## Ho4Ni10In21 (space group C2/m)
r2SCAN results
volume of the unit cell: 1342 Å³
number of atoms in the cell: 70

## Ba4SbAsO (space group I4mm)
r2SCAN+rVV10 results
unit cell volume (14 atoms): 482.9 Å³
volume per atom: 34.49 Å³

## BaSr2CaO4 (space group P4/mmm)
PBEsol results
cell volume (8 atoms): 138.2 Å³

## Cd2Mg5S7 (space group R3m)
r2SCAN results
conventional cell volume (hexagonal axes): 982.1 Å³
number of formula units Z: 3